DFT results

At the DFT-r2SCAN level, hexagonal Be1 La3 S7 Sc1 (P6_3) shows a shear modulus of 32.4 GPa, a Young's modulus of 81.8 GPa, a Poisson ratio of 0.26, a density of 4.16 g/cm³, a hydrostatic bulk modulus of 56.8 GPa and a universal anisotropy index of 0.07.